Sc₂Co₃Ir₃B₄ (P6/mmm, no. 191), shear strain of +3.38% between the [11̄00] and [0001] directions by PBEsol+DMFT -> γ 28.51 mJ/(mol K²)
MAX-phase Mn₂GaC by PBEsol+DMFT -> γ 106.04 mJ/(mol K²)
VPd2 (Immm) by PBEsol+DMFT -> γ 8.358 mJ/(mol K²)
amorphous Si77Y23 oxide by r2SCAN+rVV10 (remark: a learned potential made the glass) -> S_vib at T = 300 K 1.89 k_B per atom, E_ZPE 95.6 meV atom⁻¹
LaPtTe (C2/m, no. 12) by r2SCAN+rVV10 -> E_hull 116 meV atom⁻¹, cohesion energy 5.66 eV atom⁻¹, total density of states (TDOS) at EF 0.04 per eV per atom, γ_bare 0.27 mJ/(mol K²), density 9.21 g/cm³, formation enthalpy with spin-orbit coupling -1.345 eV atom⁻¹
calcium cyanamide (CaCN₂) (C2/m, no. 12) by DFT-PBEsol -> mean coefficient of linear thermal expansion at T = 300 K 9.350 10⁻⁶/K, Grüneisen coefficient at a temperature of 300 K 0.981, heat capacity at constant pressure (300 K) 68.96 J/(mol K), S(298.15 K) 70.92 J/(mol K) [experiment: CaCN2 (F5_1, R-3m): heat capacity 83.2 J/(mol K) (298 K), standard entropy 81.6 J/(mol K) (298 K)]
ScAu₂Al₂ (I4/mmm, no. 139) by DFT (r2SCAN) -> E_hull 80 meV atom⁻¹, cohesion energy 4.23 eV atom⁻¹, total density of states (TDOS) at EF 0.56 per eV per atom, γ_bare 6.60 mJ/(mol K²), density 8.87 g/cm³, formation enthalpy with spin-orbit coupling -0.660 eV atom⁻¹
NbCo2Al3 (P4/mmm) by PBEsol+DMFT -> γ 10.818 mJ/(mol K²)
TiNbSe3 (P6322), double counting: fixed, bands: pbesol, kelvin: 600 by PBEsol+DMFT at 600 K with a fixed double counting -> magnetic-ion share of the DMFT DOS at the gap edge where that share is smaller (0 if gapless or if a wide band sets the gap) 0.00 %, electronic heat capacity coefficient by DMFT 8.5 mJ/(mol K²)
Pd₃PtBi₂ (Immm, no. 71) by DFT (r2SCAN) -> E_hull 62 meV atom⁻¹, cohesion energy 3.95 eV atom⁻¹, total density of states (TDOS) at EF 0.59 per eV per atom, γ_bare 8.28 mJ/(mol K²), density 13.42 g/cm³, formation enthalpy with spin-orbit coupling -0.126 eV atom⁻¹
Zr₃Co₂Sn₃ (P6̄2m, no. 189) by PBEsol+DMFT -> γ 19.280 mJ/(mol K²)
MgAu₂ZnAl (P3m1, no. 156) by DFT (r2SCAN) -> E_hull 16 meV atom⁻¹, cohesion energy 3.16 eV atom⁻¹, total density of states (TDOS) at EF 0.22 per eV per atom, γ_bare 2.65 mJ/(mol K²), density 9.43 g/cm³, formation enthalpy with spin-orbit coupling -0.458 eV atom⁻¹
TiTcRuSb (F4̄3m, no. 216) by DFT (r2SCAN) -> E_hull 0.0 meV atom⁻¹, cohesion energy 5.49 eV atom⁻¹, total density of states (TDOS) at EF 0.011 per eV per atom, γ_bare 0.12 mJ/(mol K²), density 9.95 g/cm³, formation enthalpy with spin-orbit coupling -0.538 eV atom⁻¹
PtNi₇ (P6̄m2, no. 187), (0001) plane strained biaxially by +2.4% by PBEsol+DMFT -> γ 154.24 mJ/(mol K²)
HfTiVTe6 (P3m1), +1.6% biaxial strain in the (0001) plane by PBEsol+DMFT -> γ 41.067 mJ/(mol K²)
lead dioxide (PbO₂) (P2/m, no. 10) by a learned potential, quasi-harmonic to first order, at constant pressure, without any electrons' part, on a structure that the potential relaxed and DFT didn't -> heat capacity at constant pressure at 300 K by a learned potential 60.0 J/(mol K) [experiment: PbO2 (P42/mnm): heat capacity 64.64 J/(mol K) (298 K)]
Cs₂Rb₃BaCl₆ (C2/m, no. 12) by r2SCAN+rVV10 -> E_hull 82 meV atom⁻¹, cohesion energy 3.40 eV atom⁻¹, total density of states (TDOS) at EF 0.35 per eV per atom, γ_bare 9.8 mJ/(mol K²), density 3.31 g/cm³
Mg₂Pd₈Ag (C2/m, no. 12) by DFT (r2SCAN) -> E_hull 27 meV atom⁻¹, cohesion energy 3.89 eV atom⁻¹, total density of states (TDOS) at EF 0.69 per eV per atom, γ_bare 17.8 mJ/(mol K²), density 9.92 g/cm³
L12 PtPd3 (Pm-3m) by PBEsol+DMFT -> γ 16.964 mJ/(mol K²)
K14Cd9Tl21 (P-62m) by DFT (r2SCAN) -> E_hull 0.0 meV atom⁻¹, cohesion energy 1.66 eV atom⁻¹, total density of states (TDOS) at EF 0.17 per eV per atom, γ_bare 17.6 mJ/(mol K²), density 6.47 g/cm³, formation enthalpy with spin-orbit coupling -0.205 eV atom⁻¹
Ba₂Ga₃Ge₅ (P4̄m2, no. 115) by DFT (r2SCAN) -> E_hull 114 meV atom⁻¹, cohesion energy 3.55 eV atom⁻¹, total density of states (TDOS) at EF 0.28 per eV per atom, γ_bare 6.6 mJ/(mol K²), density 6.07 g/cm³
SbSe (Cmce, no. 64) by r2SCAN+D4, harmonic, at constant volume -> Cv (r2SCAN, harmonic, T = 298 K) 48.4 J/(mol K)
Hf₄IrAs (P4/mcc, no. 124) by DFT (r2SCAN) -> E_hull 72 meV atom⁻¹, cohesion energy 6.69 eV atom⁻¹, total density of states (TDOS) at EF 0.75 per eV per atom, γ_bare 10.68 mJ/(mol K²), density 13.94 g/cm³, formation enthalpy with spin-orbit coupling -0.795 eV atom⁻¹
Zr₂Cr₄Co₃C₃ (C2/c, no. 15) by DFT (r2SCAN) -> E_hull 127 meV atom⁻¹, cohesion energy 5.40 eV atom⁻¹, total density of states (TDOS) at EF 0.60 per eV per atom, γ_bare 16.9 mJ/(mol K²), density 7.15 g/cm³
SrIr₆Si₄ (P6̄m2, no. 187) by DFT (r2SCAN) -> E_hull 2 meV atom⁻¹, cohesion energy 6.51 eV atom⁻¹, total density of states (TDOS) at EF 0.28 per eV per atom, γ_bare 7.3 mJ/(mol K²), density 13.68 g/cm³, formation enthalpy with spin-orbit coupling -0.738 eV atom⁻¹
ordered Mg₀.₈Zn₀.₂Ag (P4/mmm, no. 123) by DFT (r2SCAN) -> E_hull 5 meV atom⁻¹, cohesion energy 2.44 eV atom⁻¹, total density of states (TDOS) at EF 0.26 per eV per atom, γ_bare 1.24 mJ/(mol K²), density 6.67 g/cm³
Nb₃Cr (R3̄m, no. 166) by DFT (r2SCAN) -> E_hull 130 meV atom⁻¹, cohesion energy 5.57 eV atom⁻¹, total density of states (TDOS) at EF 0.86 per eV per atom, γ_bare 8.16 mJ/(mol K²), density 8.16 g/cm³
amorphous In81Ge19 oxide by r2SCAN+rVV10 (remark: a learned potential made the glass) -> S_vib at T = 300 K 2.60 k_B per atom, E_ZPE 64.0 meV atom⁻¹
HfInN₂ (P4/mmm, no. 123) by PET-OMAD-S (machine-learned potential) -> mean coefficient of linear thermal expansion at T = 300 K 9.156 10⁻⁶/K, Grüneisen coefficient at a temperature of 300 K 1.976, heat capacity at constant pressure (300 K) 85.24 J/(mol K), S(298.15 K) 98.28 J/(mol K)
Mg₂Ni₃Si Laves phase by PBEsol+DMFT -> γ 6.600 mJ/(mol K²)
V₃IrN (Cmcm, no. 63) by DFT (r2SCAN) -> E_hull 54 meV atom⁻¹, cohesion energy 6.03 eV atom⁻¹, total density of states (TDOS) at EF 0.76 per eV per atom, γ_bare 9.00 mJ/(mol K²), density 10.05 g/cm³, formation enthalpy with spin-orbit coupling -0.848 eV atom⁻¹
PtAu₂ (R3̄m, no. 166) by DFT (r2SCAN) -> E_hull 19 meV atom⁻¹, cohesion energy 4.16 eV atom⁻¹, total density of states (TDOS) at EF 0.40 per eV per atom, γ_bare 2.85 mJ/(mol K²), density 19.54 g/cm³, formation enthalpy with spin-orbit coupling 0.014 eV atom⁻¹